Calculated properties

crystal	symmetry	theory	effective mass of electrons along the crystallographic c axis [m₀]	electron mass parallel to the b-axis [m₀]
AuTcBr6	C2/m	r²SCAN+rVV10	0.75	2.1